Simulation summary

r²SCAN+rVV10 run on bilayer Sb2TeSe2 finished: interlayer normal stiffness = 39.5 GPa/nm, interfacial shear stiffness = 16.1 GPa/nm, interlayer gap between outermost atomic planes = 2.976 Å
r²SCAN+rVV10 run on bilayer Ta2AgF12 (remark: this method failed a lab check: normal stiffness) finished: interlayer normal stiffness = 49.7 GPa/nm